r2SCAN+rVV10 predicts that the (100) surface of Ag2PbHgSe2S2 in C2 has a surface energy of 0.36 J/m2. PBEsol+DMFT at 600 K with a fixed double counting predicts that orthorhombic TcMn6Os intermetallic in Amm2 (double counting: fixed, kelvin: 600) has a magnetic ions' share of the states at the poorer edge of the gap by DMFT, taken as 0 if there is no gap or a wide band sets it of 0.00 %. r2SCAN+rVV10 shifted to the HSE06 gap gives triclinic BaAg2SnTe3S in P1 a refractive index at 589 nm (at 37° from c) of 3.05, a refractive index at 589 nm (at 53° from c) of 3.29 and a refractive index at 589 nm (at 36° from a) of 3.62. PET-MAD-S 1.6 (machine-learned potential) predicts that tetragonal vanadium digermanide in I4/mmm (remark: without LO-TO splitting) has a highest zone-center phonon frequency of 246 cm-1. r2SCAN with spin–orbit coupling gives electron carriers in tetragonal TaSiAs in P4/nmm (remark: The undoped crystal's own electrons and holes change the coefficient by 10 μV/K or more up to 10²¹ per cm³ at 300 K, up to 10²¹ at 600 K and up to 10²¹ at 900 K, and the second set's often at heavier doping and lower temperature too. Those values, of which some even have their sign reversed, hang on the overlap, and on giving electrons and holes the same relaxation time. r2SCAN can close a real gap. HSE06 gives these bands no gap) a highest power factor over relaxation time (300 K) of 5.5 ×10¹⁰ W/(m K² s), a highest power factor over relaxation time (600 K) of 3.7 ×10¹⁰ W/(m K² s) and a highest power factor over relaxation time (900 K) of 2.0 ×10¹⁰ W/(m K² s). rev-vdW-DF2 gives trigonal Ho2O2(CN2) in P-3m1 a density of 6.97 g/cm³ and an energy above competing phases of -63 meV/atom. r2SCAN+DMFT at 600 K with a fixed double counting predicts that tetragonal lithium cobalt hydride (Li2CoH2) in I4/mmm (double counting: fixed, bands: r2scan, kelvin: 600) has a magnetic ions' share of the states at the poorer edge of the gap by DMFT, taken as 0 if there is no gap or a wide band sets it of 0.00 %. HSE12s gives tetragonal MgSc2Ir intermetallic in P4/mmm (+0.5% biaxial strain in the (110) plane) a calculated band gap of 0.00 eV. r2SCAN+rVV10 predicts that orthorhombic C3H10N2O2 in Pna2_1 has an electron density of states mass of 2.4 m_e, an effective density of conduction states at 300 K of 9.4e+19 per cm³, a distance to the next conduction band of 0.00 eV, a hole mass of 6.5 m_e, a hole density of states mass of 9.6 m_e and an effective density of valence states at 300 K of 7.4e+20 per cm³. DFT (r2SCAN) predicts that the 193Ir Mössbauer resonance in cubic VCrIrAl intermetallic in F-43m has an isomer shift against Ir metal (Ir) of 0.91 mm/s and a quadrupole splitting (Ir) of 0.00 mm/s. r2SCAN+rVV10 gives orthorhombic cesium lanthanum zinc telluride (CsLaZnTe3) in Cmcm (at 300 K) a median speed (heat carriers along the worst direction) of 0.81 km/s and a median lifetime (heat carriers along the worst direction) of 13 ps. DFT (r2SCAN) predicts that rhombohedral Ca3Ag8In intermetallic in R3m has a states at the Fermi level of 0.40 per eV per atom. DFT (PBEsol) gives monoclinic Hf2CN in C2/m (at 4.5 GPa) a refractive index at 589 nm of 1.210 and a refractive index at 193 nm of 2.488. DFT (r2SCAN) predicts that tetragonal ordered SrZn2Ge0.5Si1.5 in P-4m2 has a bulk modulus of 70 GPa. r2SCAN+rVV10 with HSE06 band edges predicts that a nitrogen atom occupying a sulfur lattice site in rhombohedral rubidium dysprosium sulfide (RbDyS2) in R-3m has an emission width at 300 K (electron capture at charge 0) of 0.49 eV. r2SCAN+rVV10 predicts that EuPSe3 in P21/c (at 600 K) has a lattice thermal conductivity within one 100 nm grain (a) of 0.50 W/(m K), a lattice thermal conductivity within one 100 nm grain (b) of 0.53 W/(m K) and a lattice thermal conductivity within one 100 nm grain (c) of 0.63 W/(m K). r2SCAN+rVV10 predicts that orthorhombic La2MgRu intermetallic in Cmcm has a quadrupole coupling size (Mg) of 8.39 MHz, a highest NQR line (Mg) of 2.50 MHz, a field gradient Vzz (Ru) of -12.3 ×10²¹ V/m², a field gradient's asymmetry (Ru) of 0.01, a quadrupole coupling size (Ru) of 136 MHz and a highest NQR line (Ru) of 40.9 MHz. HSE06 with spin–orbit coupling predicts that a Si0.53125Ge0.34375Sn0.125/Ge heterostructure grown on Ge(001) has a hole barrier from the first layer into the second of -0.235 eV and a calculated second layer's gap of 0.716 eV. DFT (r2SCAN) predicts that Sr2ZnO2Cl2 in I4/mmm has a density of 4.52 g/cm³, an energy above competing phases of 11 meV/atom and a cohesive energy of 4.47 eV/atom. DFT (r2SCAN) gives cubic indium titanium selenide (InTi4Se8) in F-43m an energy above hull of 6 meV/atom, a cohesive energy of 4.41 eV/atom and a density of 5.13 g/cm³. HSE06 with spin–orbit coupling gives positive charge carriers (holes) in monoclinic lanthanum magnesium palladium oxide (La2MgPdO6) in P2_1/c a Seebeck coefficient at 600 K (doping 1e+18 per cm³) of 784 μV/K, a Seebeck coefficient at 600 K (doping 1e+19 per cm³) of 586 μV/K, a Seebeck coefficient at 600 K (doping 1e+20 per cm³) of 388 μV/K and a Seebeck coefficient at 600 K (doping 1e+21 per cm³) of 194 μV/K. DFT (r2SCAN) gives tetragonal niobium cobalt rhodium antimonide (Nb8Co2RhSb4) in I-42m a mean Bader charge (Nb) of 0.75 e, a mean Bader charge (Co) of -1.00 e, a mean Bader charge (Rh) of -0.66 e and a mean Bader charge (Sb) of -0.83 e. DFT (r2SCAN) gives tetragonal Ti5NbZn4 intermetallic in P4/mmm an electrons per atom (filled shells, Ti 3d) of 3.1, a band centre from the Fermi level (filled shells, Ti 3d) of -1.39 eV, an electrons per atom (filled shells, Nb 4d) of 4.5, a band centre from the Fermi level (filled shells, Nb 4d) of -1.52 eV, an electrons per atom (filled shells, Zn 3d) of 9.9 and a band centre from the Fermi level (filled shells, Zn 3d) of -7.32 eV. DFT (r2SCAN) gives monoclinic lithium copper phosphide (Li3CuP3) in C2/m a states at the Fermi level per eV per atom of its element (Cu 3d) of 0.14 and a states at the Fermi level per eV per atom of its element (P 3p) of 0.32.